[HSE06] V3OF11 (P-1): sizes of the largest moments within atomic spheres (V) = 0.75 μB
[HSE06] KSrRu2O8 (C2/m, No. 12): sizes of the largest moments within atomic spheres (Ru) = 0.63 μB, sizes of the largest moments within atomic spheres (O) = 0.15 μB